DFT results

When Zn3Cu2Ni2Ge in Pn-3m is calculated with r2SCAN+rVV10, the crystal density is 8.87 g/cm³, the energy relative to the most stable decomposition products is 51 meV atom⁻¹, the crystal binding energy relative to isolated atoms is 3.54 eV per atom and the DOS at the Fermi level is 0.31 per eV per atom.

When a-HfAlSiZrON (16.3 at.% Hf, 10.8 at.% Al, 6.3 at.% Si, 3.7 at.% Zr, 50.9 at.% O and 11.9 at.% N) is calculated with r2SCAN+rVV10 (remark: a learned potential made the glass), the volumetric mass density is 6.28 g/cm³.

When a-(Hf0.53Si0.47)O2 is calculated with r2SCAN+rVV10 (remark: a learned potential made the glass), the mass per unit volume is 5.896 g/cm³, the Young's modulus is 101.541 GPa, the mean coordination of the cations is 5.172, the mean bond length is 1.926 Å and the formation energy per atom (E_form) is -3.325 eV per atom.

When CrMnSr2N4 in Pmmn is calculated with r²SCAN (remark: elastically unstable), the crystal density is 4.78 g/cm³.

When Mn24Si8O32BrF15 in P1 is calculated with r2SCAN+U, the crystal density is 4.10 g/cm³ and the energy relative to the most stable decomposition products is 12 meV atom⁻¹.

We ran r2SCAN+U+rVV10 on copper metasilicate in P4/m and found that its crystal density is 3.30 g/cm³ and its energy relative to the most stable decomposition products is 69 meV atom⁻¹.

We ran r2SCAN+rVV10 on a-Se-As-Ge (29 at.% As and 28 at.% Ge, balance Se) (remark: a learned potential made the glass) and found that its mass per unit volume is 4.552 g/cm³, its Young's modulus is 23.788 GPa, its average CN is 2.840, its mean bond length is 2.434 Å and its formation energy per atom (E_form) is -0.084 eV per atom.

We ran r²SCAN on Au3Ti2N in P-3m1 and found that its crystal density is 13.03 g/cm³, its crystal binding energy relative to isolated atoms is 4.93 eV per atom and its DOS at the Fermi level is 0.47 per eV per atom.

When KBa4Bi3O in I4/mcm is calculated with r²SCAN, the crystal density is 5.91 g/cm³, the energy relative to the most stable decomposition products is -36 meV atom⁻¹ and the crystal binding energy relative to isolated atoms is 3.55 eV per atom.

We ran r²SCAN on AuCa in Cmcm and found that its crystal density is 7.81 g/cm³, its energy relative to the most stable decomposition products is -43 meV atom⁻¹, its crystal binding energy relative to isolated atoms is 3.60 eV per atom and its DOS at the Fermi level is 0.63 per eV per atom.

We ran r²SCAN on Sn2Be3P4Se in F222 and found that its crystal density is 3.99 g/cm³, its energy relative to the most stable decomposition products is 18 meV atom⁻¹ and its crystal binding energy relative to isolated atoms is 3.81 eV per atom.

When PdMn2Cr in Pmma is calculated with r²SCAN, the crystal density is 7.68 g/cm³, the energy relative to the most stable decomposition products is 29 meV atom⁻¹, the crystal binding energy relative to isolated atoms is 3.75 eV per atom and the DOS at the Fermi level is 0.34 per eV per atom.

We ran r²SCAN on YGa4N5 in Pmn21 and found that its crystal density is 6.01 g/cm³, its energy relative to the most stable decomposition products is 37 meV atom⁻¹ and its crystal binding energy relative to isolated atoms is 4.82 eV per atom.

We ran r2SCAN+rVV10 on amorphous silicon aluminum calcium oxide (Si0.73Al0.22Ca0.05O1.84) (remark: a learned potential made the glass) and found that its volumetric mass density is 2.42 g/cm³.

When W-Ti amorphous alloy (49 at.% Ti, balance W) is calculated with r²SCAN (remark: a learned potential made the glass), the mass per unit volume is 11.697 g/cm³, the average CN is 12.68, the mean bond length is 2.885 Å and the formation energy per atom (E_form) is 0.207 eV per atom.

We ran r2SCAN+U on V3KO7 in Pmmn and found that its crystal density is 3.15 g/cm³ and its energy relative to the most stable decomposition products is 30 meV atom⁻¹.